Calculated properties

DFT-r2SCAN gives NaPaOSe₂ [Cmcm, #63] an energy above hull (E_hull) of 45 meV atom⁻¹, a crystal binding energy relative to isolated atoms of 5.22 eV per atom, a ρ of 6.22 g cm⁻³ and a SOC-corrected formation energy of -2.167 eV per atom.

r²SCAN+rVV10 gives CsIClF [R3m, #160] an average volume per atom of 31.0 A^3/atom.

r²SCAN+U gives CaLaMo₂O₈ [I4̄, #82] an energy above hull (E_hull) of 30 meV atom⁻¹ and a ρ of 5.06 g cm⁻³.

DFT-r2SCAN gives KBa2Mo2ReO12 [C2/c] an incompressibility of 47 GPa.

DFT-r2SCAN predicts that Ba₂Gd₂Si₄O₁₃ [C2/c, #15] has a root-mean-square displacement of Ba along one axis at 0 K of 0.037 Å, a root-mean-square displacement of Gd along one axis at 0 K of 0.031 Å, a root-mean-square displacement of Si along one axis at 0 K of 0.041 Å and a root-mean-square displacement of O along one axis at 0 K of 0.057 Å.

HSE06 + SOC gives electrons in K₂Se₃ (potassium triselenide) [Cmc2₁, #36] a (PF/τ)_max (300 K) of 7.9 ×10¹⁰ W/(m K² s), a (PF/τ)_max (600 K) of 20 ×10¹⁰ W/(m K² s) and a (PF/τ)_max (900 K) of 30 ×10¹⁰ W/(m K² s).

DFT-r2SCAN gives Ba₄PbZr₃O₁₂ [Im3̄m, #229] a calculated bandgap energy of 2.81 eV.

DFT-PBEsol gives CaRhN [P4₂/mmc, #131] a minimum optical phonon frequency ω_min at the Γ point (imaginary modes negative) of 89.25 cm-1.

DFT-r2SCAN gives RbScAs₂O₇ [P2₁/c, #14] a distance between the nearest arsenic and oxygen atoms of 1.65 Å, a distance between the nearest scandium and oxygen atoms of 2.04 Å and a distance between the nearest rubidium and oxygen atoms of 2.89 Å.

RPBE gives CaTe2O5 [P21/c] a unit cell dimension a of 10.050 Å, a unit-cell parameter b of 6.142 Å, a unit-cell parameter c of 11.254 Å and an interaxial angle β of 112.21 °.

r²SCAN+U predicts that Ca₂YWO₆ [C2/m, #12] has an enthalpy of formation of -3.12 eV per atom.

G0W0+BSE predicts that hexagonal delafossite YCuO₂ has a lowest direct exciton binding energy of 0.844 eV, a reflectivity at 589 nm of 18.45 % and a 589 nm refractive index of 2.506.

DFT-r2SCAN predicts that AgCrZrSe₄ [Imma, #74] has an incompressibility of 68 GPa.

DFT-r2SCAN gives Mg₂InO₄ [P2₁/m, #11] an enthalpy of formation of -2.26 eV per atom.

r²SCAN and PBEsol+U gives LiCrS₂ [P3̄m1, #164] an ε∞ of 8.64, an ionic permittivity of 5.66, an optical refractive index of 2.94, a birefringence Δn of 0.577, an optical reflectivity at photon energies below Eg of 0.242 and a clamped-ion polarisability of 10.8 Å³ per formula unit.

DFT-r2SCAN gives K2PoTeO6 [Fm-3m] an energy spacing of the two uppermost valence bands of 0.26 eV.

PBEsol + SOC gives Heusler ScNi₂Sn [Fm3̄m, #225] a superconducting gap Δ of 0.12 meV, a London magnetic penetration depth of 61 nm, a coherence length of 420 nm, an electronic heat capacity coefficient renormalised by electron-phonon coupling of 8.9 mJ/(K² mol of formula units), a DOS at EF summed over both spin channels of 0.63 per eV per atom and an unscreened plasma frequency of 3.9 eV.

r²SCAN+rVV10 predicts that TaTe₃ [P2₁/m, #11] has a partial DOS of Ta 5d states at EF per eV and Ta atom of 0.45, a partial DOS of Te 5s states at EF per eV and Te atom of 0.010 and a partial DOS of Te 5p states at EF per eV and Te atom of 0.18.

DFT-PBEsol predicts that ZnGa2SiAs4 [I-42m] has a minimum optical phonon frequency ω_min at the Γ point (imaginary modes negative) of 73.02 cm-1.

r²SCAN+rVV10 gives Pb(111) on Ti-ended CaTiO3(010) (orthorhombic perovskite structure) (remark: this method failed a lab check: a work of adhesion's change between two substrates) an ideal work of separation of 0.550 J/m², a work of adhesion (capped at twice the metal surface energy) of 0.551 J/m² and a contact angle of 79.4 °.

r²SCAN+rVV10 gives TiN(001) on LaOCl(001) (matlockite structure) an interfacial separation of 2.95 Å.

r²SCAN with HSE06 band edges predicts that the point defect Sr_Zr in SrZr(PO₄)₂ [P1̄, #2] (remark: further charges may be stable) has a charge-state transition level (1−/2−) referenced to the VBM of 2.24 eV and a charge-state transition level (1−/2−) under the CBM of 3.85 eV.

DFT-r2SCAN gives CaZrO3 [Amm2] an absorption index k at 193 nm of 1.250.

DFT-r2SCAN predicts that Y₄FeGa₁₂ [Im3̄m, #229] has an incompressibility of 82 GPa.